First-principles data

Calculations on Cs8Hg7MnH8F48 (space group Cm, No. 8) with r2SCAN yield a unit cell volume (144 atoms) of 2346 Å³. Calculations on Tl2Ba2GeSe5 (space group I4/m) with r2SCAN yield a unit cell volume (Z = 8) of 2518 Å³ and a volume per atom of 31.48 Å³. With r2SCAN, we obtain for GeSiN2O (space group Cc, No. 9) a unit cell volume (Z = 4) of 256.1 Å³. Calculations on YRhSb (space group F-43m, No. 216) with PBEsol yield a unit cell volume of 269.7 Å³, a number of atoms in the cell of 12 and a volume per atom of 22.48 Å³. With PBEsol, we obtain for MgCdHgS3 (space group Cm, No. 8) a unit-cell volume (Z = 2) of 289.6 Å³ and a volume per atom of 24.13 Å³. With r2SCAN, we obtain for BaAl2ZrO6 (space group R32, No. 155) a cell volume (hexagonal axes, Z = 3) of 324.9 Å³. Calculations on MoRh (space group P4/mmm, No. 123) with r2SCAN yield a volume of the unit cell of 28.98 Å³, a number of formula units Z of 1 and a volume per atom of 14.49 Å³. With PET-OMat-S (machine-learned potential), we obtain for InGaAl8As10 (space group Cm) a cell volume V of 964.2 Å³ and a number of formula units Z of 2. Calculations on CaAgBi (space group P63mc, No. 186) with r2SCAN yield a unit cell volume of 159.7 Å³ and a number of formula units Z of 2. Calculations on Ba2In3Bi2 (space group C2/m, No. 12) with PBEsol yield a unit-cell volume (14 atoms) of 459.2 Å³ and a volume per atom of 32.80 Å³. With r2SCAN+rVV10, we obtain for NaCuZrCl6 (space group P-31c, No. 163) a unit-cell volume of 422.6 Å³ and a number of formula units Z of 2. Calculations on In2GaPAs2 (space group P3m1, No. 156) with PBE yield a unit-cell volume of 159.6 Å³ and a number of formula units Z of 1. With r2SCAN+rVV10, we obtain for MgHg2ZnTe4 (space group I-42m, No. 121) a unit cell volume (16 atoms) of 521.6 Å³ and a volume per atom of 32.60 Å³. Calculations on SiGe5O12 (space group P1) with PBEsol yield a volume of the conventional unit cell of 241.3 Å³, a number of atoms in the cell of 18 and a volume per atom of 13.41 Å³. With r2SCAN, we obtain for CuTa2O6 (space group P21/c, No. 14) a volume of the conventional unit cell of 205.6 Å³ and a number of atoms in the cell of 18. With rev-vdW-DF2, we obtain for GeSc4Te7 (space group P-3m1, No. 164) a conventional cell volume (12 atoms) of 350.1 Å³.